BaSiN$_{2}$ (#64) was studied in r2SCAN meta-GGA, where its conduction-band density-of-states effective mass equals 2.5 m_0, its conduction band effective density of states N$_{c}$ at 300 K equals 9.8e+19 cm⁻³, its energy offset of the second conduction band from the first equals 0.00 eV, its valence-band hole effective mass equals 0.98 m_0, its DOS effective mass m*$_{DOS}$ (holes) equals 1.3 m_0 and its effective DOS N$_{v}$ (T = 300 K) equals 3.6e+19 cm⁻³.
Cm5Tc2O12 (C2/m) was studied in r2SCAN meta-GGA, where its conduction-band density-of-states effective mass equals 15 m_0, its conduction band effective density of states N$_{c}$ at 300 K equals 1.5e+21 cm⁻³, its gap to the next-higher conduction band in the same spin channel equals 1.01 eV, its valence-band hole effective mass equals 6.4 m_0, its DOS effective mass m*$_{DOS}$ (holes) equals 7.8 m_0 and its effective DOS N$_{v}$ (T = 300 K) equals 5.5e+20 cm⁻³.
Within r2SCAN+rVV10, Rb$_{4}$MgBr$_{6}$ (#167) is found to have a conduction-band density-of-states effective mass of 0.36 m_0, a conduction band effective density of states N$_{c}$ at 300 K of 5.5e+18 cm⁻³, an energy offset of the second conduction band from the first of 1.23 eV, a valence-band hole effective mass of 19 m_0, a DOS effective mass m*$_{DOS}$ (holes) of 20 m_0 and an effective DOS N$_{v}$ (T = 300 K) of 2.2e+21 cm⁻³.
Zr$_{2}$MoO$_{6}$ (#2) was studied in r2SCAN+U, where its conduction-band density-of-states effective mass equals 2.8 m_0, its conduction band effective density of states N$_{c}$ at 300 K equals 1.2e+20 cm⁻³, its gap to the next-higher conduction band in the same spin channel equals 1.23 eV, its separation between E$_{c}$↑ and E$_{c}$↓ equals 0.66 eV, its valence-band hole effective mass equals 2.2 m_0 and its DOS effective mass m*$_{DOS}$ (holes) equals 2.6 m_0.
Cu$_{2}$TiSe$_{3}$ (#12) was studied in r2SCAN meta-GGA, where its conduction-band density-of-states effective mass equals 2.7 m_0, its conduction band effective density of states N$_{c}$ at 300 K equals 1.1e+20 cm⁻³, its energy offset of the second conduction band from the first equals 0.33 eV, its valence-band hole effective mass equals 0.66 m_0, its DOS effective mass m*$_{DOS}$ (holes) equals 1.1 m_0 and its effective DOS N$_{v}$ (T = 300 K) equals 2.7e+19 cm⁻³.
CsPdScCl$_{6}$ (#149) was studied in r2SCAN+rVV10, where its conduction-band density-of-states effective mass equals 8.8 m_0, its conduction band effective density of states N$_{c}$ at 300 K equals 6.5e+20 cm⁻³, its gap to the next-higher conduction band in the same spin channel equals 0.01 eV, its separation between E$_{c}$↑ and E$_{c}$↓ equals 1.72 eV, its valence-band hole effective mass equals 11 m_0 and its DOS effective mass m*$_{DOS}$ (holes) equals 8.8 m_0.
Na3Bi3US8 (R-3m) was studied in r2SCAN+rVV10, where its conduction-band density-of-states effective mass equals 4.1 m_0, its conduction band effective density of states N$_{c}$ at 300 K equals 2.1e+20 cm⁻³, its gap to the next-higher conduction band in the same spin channel equals 0.00 eV, its valence-band hole effective mass equals 13 m_0, its DOS effective mass m*$_{DOS}$ (holes) equals 7.3 m_0 and its effective DOS N$_{v}$ (T = 300 K) equals 4.9e+20 cm⁻³.
Within r2SCAN meta-GGA, Fr3Al2H9 (P63/mmc) is found to have a conduction-band density-of-states effective mass of 0.77 m_0, a conduction band effective density of states N$_{c}$ at 300 K of 1.7e+19 cm⁻³, an energy offset of the second conduction band from the first of 0.00 eV, a valence-band hole effective mass of 7.6 m_0, a DOS effective mass m*$_{DOS}$ (holes) of 12 m_0 and an effective DOS N$_{v}$ (T = 300 K) of 1e+21 cm⁻³.
Within r2SCAN meta-GGA, Ag$_{2}$Sc$_{2}$TiS$_{6}$ (#162) is found to have a conduction-band density-of-states effective mass of 1.8 m_0, a conduction band effective density of states N$_{c}$ at 300 K of 6e+19 cm⁻³, an energy offset of the second conduction band from the first of 0.29 eV, a valence-band hole effective mass of 0.43 m_0, a DOS effective mass m*$_{DOS}$ (holes) of 0.85 m_0 and an effective DOS N$_{v}$ (T = 300 K) of 2e+19 cm⁻³.
Within r2SCAN+rVV10, Na$_{3}$La$_{2}$NdTe$_{6}$ (#12) is found to have a conduction-band density-of-states effective mass of 1.2 m_0, a conduction band effective density of states N$_{c}$ at 300 K of 3.3e+19 cm⁻³, an energy offset of the second conduction band from the first of 0.23 eV, a valence-band hole effective mass of 0.94 m_0, a DOS effective mass m*$_{DOS}$ (holes) of 2.7 m_0 and an effective DOS N$_{v}$ (T = 300 K) of 1.1e+20 cm⁻³.
NaTlFe$_{2}$Br$_{8}$ (#12) was studied in r2SCAN+U+rVV10, where its conduction-band density-of-states effective mass equals 24 m_0, its conduction band effective density of states N$_{c}$ at 300 K equals 3e+21 cm⁻³, its gap to the next-higher conduction band in the same spin channel equals 0.00 eV, its valence-band hole effective mass equals 6.8 m_0, its DOS effective mass m*$_{DOS}$ (holes) equals 7.0 m_0 and its effective DOS N$_{v}$ (T = 300 K) equals 4.7e+20 cm⁻³.
Within r2SCAN+rVV10, Rb$_{5}$I$_{4}$Cl (#71) is found to have a conduction-band density-of-states effective mass of 0.36 m_0, a conduction band effective density of states N$_{c}$ at 300 K of 5.4e+18 cm⁻³, an energy offset of the second conduction band from the first of 0.88 eV, a valence-band hole effective mass of 2.8 m_0, a DOS effective mass m*$_{DOS}$ (holes) of 3.1 m_0 and an effective DOS N$_{v}$ (T = 300 K) of 1.3e+20 cm⁻³.
Within r2SCAN+rVV10, RbLiPaCl6 (P-31c) is found to have a conduction-band density-of-states effective mass of 28 m_0, a conduction band effective density of states N$_{c}$ at 300 K of 3.6e+21 cm⁻³, a gap to the next-higher conduction band in the same spin channel of 0.00 eV, a separation between E$_{c}$↑ and E$_{c}$↓ of 0.34 eV, a DOS effective mass m*$_{DOS}$ (holes) of 26 m_0 and an effective DOS N$_{v}$ (T = 300 K) of 3.4e+21 cm⁻³.
calcium magnesium tungstate (Ca$_{2}$MgWO$_{6}$) (#87) was studied in r2SCAN meta-GGA, where its conduction-band density-of-states effective mass equals 4.3 m_0, its conduction band effective density of states N$_{c}$ at 300 K equals 2.2e+20 cm⁻³, its energy offset of the second conduction band from the first equals 0.00 eV, its valence-band hole effective mass equals 3.2 m_0, its DOS effective mass m*$_{DOS}$ (holes) equals 10 m_0 and its effective DOS N$_{v}$ (T = 300 K) equals 8.3e+20 cm⁻³.
Within r2SCAN meta-GGA, α-copper pyrovanadate is found to have a conduction-band density-of-states effective mass of 14 m_0, a conduction band effective density of states N$_{c}$ at 300 K of 1.4e+21 cm⁻³, a gap to the next-higher conduction band in the same spin channel of 0.00 eV, a valence-band hole effective mass of 8.0 m_0, a DOS effective mass m*$_{DOS}$ (holes) of 10 m_0 and an effective DOS N$_{v}$ (T = 300 K) of 8.1e+20 cm⁻³.
Pm$_{2}$UO$_{6}$ (#71) was studied in r2SCAN meta-GGA, where its conduction-band density-of-states effective mass equals 11 m_0, its conduction band effective density of states N$_{c}$ at 300 K equals 8.9e+20 cm⁻³, its energy offset of the second conduction band from the first equals 0.40 eV, its valence-band hole effective mass equals 1.7 m_0, its DOS effective mass m*$_{DOS}$ (holes) equals 2.8 m_0 and its effective DOS N$_{v}$ (T = 300 K) equals 1.2e+20 cm⁻³.
Within r2SCAN meta-GGA, Sr$_{2}$Sn (#62) is found to have a conduction-band density-of-states effective mass of 0.33 m_0, a conduction band effective density of states N$_{c}$ at 300 K of 4.7e+18 cm⁻³, an energy offset of the second conduction band from the first of 0.52 eV, a valence-band hole effective mass of 0.50 m_0, a DOS effective mass m*$_{DOS}$ (holes) of 0.91 m_0 and an effective DOS N$_{v}$ (T = 300 K) of 2.2e+19 cm⁻³.
Within r2SCAN+U, Cu$_{2}$Mn$_{3}$Cr(PO$_{4}$)$_{6}$ (#1) is found to have a conduction-band density-of-states effective mass of 4.7 m_0, a conduction band effective density of states N$_{c}$ at 300 K of 2.6e+20 cm⁻³, a gap to the next-higher conduction band in the same spin channel of 0.14 eV, a separation between E$_{c}$↑ and E$_{c}$↓ of 0.49 eV, a valence-band hole effective mass of 4.0 m_0 and a DOS effective mass m*$_{DOS}$ (holes) of 3.3 m_0.
ZnMnGe2O6 (P21/c) was studied in r2SCAN+U, where its conduction-band density-of-states effective mass equals 0.35 m_0, its conduction band effective density of states N$_{c}$ at 300 K equals 5.1e+18 cm⁻³, its gap to the next-higher conduction band in the same spin channel equals 1.76 eV, its valence-band hole effective mass equals 19 m_0, its DOS effective mass m*$_{DOS}$ (holes) equals 15 m_0 and its effective DOS N$_{v}$ (T = 300 K) equals 1.5e+21 cm⁻³.
Within r2SCAN meta-GGA, huntite-type PrGa$_{3}$(BO$_{3}$)$_{4}$ is found to have a conduction-band density-of-states effective mass of 0.63 m_0, a conduction band effective density of states N$_{c}$ at 300 K of 1.3e+19 cm⁻³, an energy offset of the second conduction band from the first of 0.56 eV, a valence-band hole effective mass of 5.3 m_0, a DOS effective mass m*$_{DOS}$ (holes) of 6.9 m_0 and an effective DOS N$_{v}$ (T = 300 K) of 4.5e+20 cm⁻³.
Na$_{3}$HfV$_{2}$S$_{6}$ (#12) was studied in r2SCAN meta-GGA, where its conduction-band density-of-states effective mass equals 10 m_0, its conduction band effective density of states N$_{c}$ at 300 K equals 8.2e+20 cm⁻³, its gap to the next-higher conduction band in the same spin channel equals 0.85 eV, its valence-band hole effective mass equals 4.0 m_0, its DOS effective mass m*$_{DOS}$ (holes) equals 3.2 m_0 and its effective DOS N$_{v}$ (T = 300 K) equals 1.5e+20 cm⁻³.
Within r2SCAN meta-GGA, Ag$_{3}$OsBr$_{2}$F$_{6}$ (#12) is found to have a conduction-band density-of-states effective mass of 23 m_0, a conduction band effective density of states N$_{c}$ at 300 K of 2.8e+21 cm⁻³, a gap to the next-higher conduction band in the same spin channel of 0.00 eV, a valence-band hole effective mass of 1.6 m_0, a DOS effective mass m*$_{DOS}$ (holes) of 2.2 m_0 and an effective DOS N$_{v}$ (T = 300 K) of 8e+19 cm⁻³.
Within r2SCAN+U, tephroite (manganese orthosilicate) is found to have a conduction-band density-of-states effective mass of 0.43 m_0, a conduction band effective density of states N$_{c}$ at 300 K of 7.2e+18 cm⁻³, a gap to the next-higher conduction band in the same spin channel of 0.98 eV, a valence-band hole effective mass of 3.5 m_0, a DOS effective mass m*$_{DOS}$ (holes) of 4.4 m_0 and an effective DOS N$_{v}$ (T = 300 K) of 2.4e+20 cm⁻³.
chromium carbodiimide (Cr$_{2}$(CN$_{2}$)$_{3}$) (#167) was studied in r2SCAN meta-GGA, where its conduction-band density-of-states effective mass equals 4.4 m_0, its conduction band effective density of states N$_{c}$ at 300 K equals 2.3e+20 cm⁻³, its gap to the next-higher conduction band in the same spin channel equals 0.00 eV, its separation between E$_{c}$↑ and E$_{c}$↓ equals 0.23 eV, its valence-band hole effective mass equals 1.1 m_0 and its DOS effective mass m*$_{DOS}$ (holes) equals 3.5 m_0.
Within r2SCAN meta-GGA, silver hexafluoroantimonate (AgSbF$_{6}$) (#148) is found to have a conduction-band density-of-states effective mass of 0.64 m_0, a conduction band effective density of states N$_{c}$ at 300 K of 1.3e+19 cm⁻³, an energy offset of the second conduction band from the first of 4.16 eV, a valence-band hole effective mass of 12 m_0, a DOS effective mass m*$_{DOS}$ (holes) of 30 m_0 and an effective DOS N$_{v}$ (T = 300 K) of 4e+21 cm⁻³.
rubidium metaborate (RbBO$_{2}$) (#167) was studied in r2SCAN meta-GGA, where its conduction-band density-of-states effective mass equals 0.55 m_0, its conduction band effective density of states N$_{c}$ at 300 K equals 1e+19 cm⁻³, its energy offset of the second conduction band from the first equals 2.19 eV, its valence-band hole effective mass equals 9.1 m_0, its DOS effective mass m*$_{DOS}$ (holes) equals 7.5 m_0 and its effective DOS N$_{v}$ (T = 300 K) equals 5.2e+20 cm⁻³.
Li$_{3}$Mn$_{2}$CrO$_{6}$ (#12) was studied in r2SCAN+U, where its conduction-band density-of-states effective mass equals 4.3 m_0, its conduction band effective density of states N$_{c}$ at 300 K equals 2.2e+20 cm⁻³, its gap to the next-higher conduction band in the same spin channel equals 0.23 eV, its valence-band hole effective mass equals 2.1 m_0, its DOS effective mass m*$_{DOS}$ (holes) equals 3.7 m_0 and its effective DOS N$_{v}$ (T = 300 K) equals 1.8e+20 cm⁻³.
Within r2SCAN+U, Ca2BiCrO6 (P21/m) is found to have a conduction-band density-of-states effective mass of 0.77 m_0, a conduction band effective density of states N$_{c}$ at 300 K of 1.7e+19 cm⁻³, a gap to the next-higher conduction band in the same spin channel of 1.05 eV, a valence-band hole effective mass of 9.6 m_0, a DOS effective mass m*$_{DOS}$ (holes) of 9.4 m_0 and an effective DOS N$_{v}$ (T = 300 K) of 7.3e+20 cm⁻³.
Within r2SCAN+rVV10, C$_{10}$H$_{2}$Cl$_{4}$F$_{3}$NO$_{2}$ (#2) is found to have a conduction-band density-of-states effective mass of 11 m_0, a conduction band effective density of states N$_{c}$ at 300 K of 8.7e+20 cm⁻³, an energy offset of the second conduction band from the first of 0.00 eV, a valence-band hole effective mass of 6.3 m_0, a DOS effective mass m*$_{DOS}$ (holes) of 7.6 m_0 and an effective DOS N$_{v}$ (T = 300 K) of 5.3e+20 cm⁻³.
Within r2SCAN meta-GGA, PmAlH6 (R-3m) is found to have a conduction-band density-of-states effective mass of 0.38 m_0, a conduction band effective density of states N$_{c}$ at 300 K of 5.9e+18 cm⁻³, an energy offset of the second conduction band from the first of 1.34 eV, a valence-band hole effective mass of 0.88 m_0, a DOS effective mass m*$_{DOS}$ (holes) of 2.8 m_0 and an effective DOS N$_{v}$ (T = 300 K) of 1.2e+20 cm⁻³.
Within r2SCAN+U, Fe$_{10}$O$_{9}$F$_{11}$ (#1) is found to have a conduction-band density-of-states effective mass of 17 m_0, a conduction band effective density of states N$_{c}$ at 300 K of 1.7e+21 cm⁻³, a gap to the next-higher conduction band in the same spin channel of 0.02 eV, a separation between E$_{c}$↑ and E$_{c}$↓ of 0.05 eV, a DOS effective mass m*$_{DOS}$ (holes) of 15 m_0 and an effective DOS N$_{v}$ (T = 300 K) of 1.4e+21 cm⁻³.
Within r2SCAN+rVV10, C$_{5}$H$_{5}$ClN$_{2}$ (#14) is found to have a conduction-band density-of-states effective mass of 13 m_0, a conduction band effective density of states N$_{c}$ at 300 K of 1.1e+21 cm⁻³, an energy offset of the second conduction band from the first of 0.00 eV, a valence-band hole effective mass of 4.3 m_0, a DOS effective mass m*$_{DOS}$ (holes) of 3.7 m_0 and an effective DOS N$_{v}$ (T = 300 K) of 1.8e+20 cm⁻³.